First-principles data

Task: estimate the DFT (PBEsol) result for Cu2TlAlTe4 in I-42m.
Answer: cell volume (Z = 2) 458.6 Å³ and volume per atom 28.66 Å³

Task: estimate the DFT (PBE) result for BaSrCoMnO5 in Pmmm.
Answer: cell volume (Z = 1) 118.9 Å³

Task: estimate the DFT (PBEsol) result for ScGa3O6 in Cm (remark: doubtful).
Answer: cell volume 210.9 Å³ and number of formula units Z 2

Q: What does r2SCAN+SOC give for Hf2AlC MAX phase in P6_3/mmc?
A: The cell volume (8 atoms) is 131.9 Å³.

Q: What does PET-OMAD-S (machine-learned potential) give for gallium oxide in P6_3/mmc?
A: The cell volume (Z = 2) is 102.8 Å³.

Q: What does r2SCAN meta-GGA give for L10 PdPt?
A: The cell volume (2 atoms) is 30.22 Å³.

Task: estimate the rVV10 result for sulfur in Cmcm (remark: doubtful: it relaxed to a cell whose proportions differ from the given one's by over 8%).
Answer: cell volume 193.0 Å³ and number of atoms in the cell 8

Task: estimate the MACE-MPA-0 (machine-learned potential) result for dolomite-type MgCdC2O6.
Answer: cell volume (hexagonal axes) 322.2 Å³ and number of formula units Z 3